DFT results

We ran r2SCAN+rVV10 shifted to the HSE06 gap on C$_{11}$H$_{7}$ClN$_{4}$O (P$\bar{1}$) and found that its refractive index at 589 nm (at 43° from b) is 1.53, its refractive index at 589 nm (at 42° from c) is 2.06 and its refractive index at 589 nm (at 49° from c) is 2.25.
When potassium silver zirconium selenide (KAgZrSe$_{3}$) (Cmcm) is calculated with r2SCAN+rVV10 shifted to the HSE06 gap, the refractive index at 589 nm (along a) is 3.52, the refractive index at 589 nm (along b) is 2.84 and the refractive index at 589 nm (along c) is 3.77.
We ran r2SCAN+U shifted to the HSE06 gap on Ni$_{2}$Rb$_{2}$TeO$_{6}$ (C2/m) and found that its refractive index at 589 nm (perpendicular to the ab plane) is 1.80, its refractive index at 589 nm (along a) is 1.89 and its refractive index at 589 nm (along b) is 1.89.
When cesium cadmium plutonium selenide (CsCdPuSe$_{3}$) (Cmcm) is calculated with r2SCAN+rVV10 shifted to the HSE06 gap, the refractive index at 589 nm (along a) is 2.41, the refractive index at 589 nm (along b) is 2.20 and the refractive index at 589 nm (along c) is 2.38.
We ran r2SCAN+rVV10 shifted to the HSE06 gap on Sr2CaBiP (P4/mmm) and found that its refractive index at 589 nm (across c) is 3.62 and its refractive index at 589 nm (along c) is 3.47.
We ran r2SCAN+rVV10 shifted to the HSE06 gap on AlGaMgTeSe$_{3}$ (P1) and found that its refractive index at 589 nm (at 41° from b) is 2.59, its refractive index at 589 nm (at 49° from a) is 2.62 and its refractive index at 589 nm (at 38° from c) is 2.66.
We ran r2SCAN+rVV10 shifted to the HSE06 gap on Cu2P8Se3I2 (Pbcm) and found that its refractive index at 589 nm (along a) is 2.93, its refractive index at 589 nm (along b) is 2.83 and its refractive index at 589 nm (along c) is 2.97.
When YGaO3 (R-3c) is calculated with r2SCAN shifted to the HSE06 gap, the refractive index at 589 nm (across c) is 2.04 and the refractive index at 589 nm (along c) is 1.97.
When mercury cadmium sulfide (Hg$_{3}$CdS$_{4}$) (Pmn2$_{1}$) is calculated with r2SCAN+rVV10 shifted to the HSE06 gap, the refractive index at 589 nm (along a) is 2.68, the refractive index at 589 nm (along b) is 2.68 and the refractive index at 589 nm (along c) is 2.71.
We ran r2SCAN+rVV10 shifted to the HSE06 gap on MnRb$_{2}$Se$_{2}$S (P$\bar{1}$) and found that its refractive index at 589 nm (at 46° from b) is 2.04, its refractive index at 589 nm (at 11° from a) is 1.95 and its refractive index at 589 nm (at 38° from c) is 2.76.
We ran r2SCAN+rVV10 shifted to the HSE06 gap on C11H14BrNO3 (P21) and found that its refractive index at 589 nm (nearly perpendicular to the bc plane) is 1.61, its refractive index at 589 nm (along b) is 1.65 and its refractive index at 589 nm (at 6° from c) is 1.70.
When Ba$_{2}$H$_{3}$Br (P$\bar{3}$m1) is calculated with r2SCAN shifted to the HSE06 gap, the refractive index at 589 nm (across c) is 2.07 and the refractive index at 589 nm (along c) is 1.99.
When LiHgO (C2/m) is calculated with r2SCAN+rVV10 shifted to the HSE06 gap, the refractive index at 589 nm (at 43° from c) is 2.53, the refractive index at 589 nm (along b) is 2.80 and the refractive index at 589 nm (at 17° from a) is 3.06.
We ran r2SCAN+rVV10 shifted to the HSE06 gap on rubidium molybdenum sulfide (Rb$_{2}$MoS$_{4}$) (Pnma) and found that its refractive index at 589 nm (along a) is 2.58, its refractive index at 589 nm (along b) is 2.68 and its refractive index at 589 nm (along c) is 2.66.
When strontium titanium oxide (Sr$_{3}$Ti$_{5}$O$_{12}$) (C2/c) is calculated with r2SCAN+U shifted to the HSE06 gap, the refractive index at 589 nm (along c) is 2.09, the refractive index at 589 nm (perpendicular to the bc plane) is 2.11 and the refractive index at 589 nm (along b) is 2.13.
We ran r2SCAN+rVV10 shifted to the HSE06 gap on Ca3Te2S (P-3m1) and found that its refractive index at 589 nm (across c) is 2.51 and its refractive index at 589 nm (along c) is 2.52.
When SrCrTiP$_{3}$O$_{12}$ (R3c) is calculated with r2SCAN+U shifted to the HSE06 gap, the refractive index at 589 nm (across c) is 1.78 and the refractive index at 589 nm (along c) is 1.82.
We ran r2SCAN+rVV10 shifted to the HSE06 gap on SrKAsCl$_{6}$ (P312) and found that its refractive index at 589 nm (across c) is 1.91 and its refractive index at 589 nm (along c) is 1.89.
We ran r2SCAN+rVV10 shifted to the HSE06 gap on CsRb2YBr6 (P21/c) and found that its refractive index at 589 nm (at 9° from c) is 1.72, its refractive index at 589 nm (nearly perpendicular to the bc plane) is 1.72 and its refractive index at 589 nm (along b) is 1.73.
We ran r2SCAN+U shifted to the HSE06 gap on rubidium sodium cobalt fluoride (Rb$_{2}$NaCoF$_{6}$) (Immm) and found that its refractive index at 589 nm (along a) is 1.53, its refractive index at 589 nm (along b) is 1.52 and its refractive index at 589 nm (along c) is 1.51.
When V$_{4}$O$_{7}$F$_{5}$ (P1) is calculated with r2SCAN+U shifted to the HSE06 gap, the refractive index at 589 nm (at 31° from a) is 1.98, the refractive index at 589 nm (at 39° from b) is 2.23 and the refractive index at 589 nm (at 26° from c) is 2.45.
When RaHAt (P4/nmm) is calculated with r2SCAN+rVV10 shifted to the HSE06 gap, the refractive index at 589 nm (across c) is 2.20 and the refractive index at 589 nm (along c) is 2.22.
When bismuth chromium oxide (BiCrO$_{3}$) (R3m) is calculated with r2SCAN+U shifted to the HSE06 gap, the refractive index at 589 nm (across c) is 2.48 and the refractive index at 589 nm (along c) is 2.44.
We ran r2SCAN shifted to the HSE06 gap on lead titanium oxide (Pb$_{3}$TiO$_{5}$) (P2$_{1}$) and found that its refractive index at 589 nm (at 24° from c) is 2.27, its refractive index at 589 nm (at 27° from a) is 2.35 and its refractive index at 589 nm (along b) is 2.35.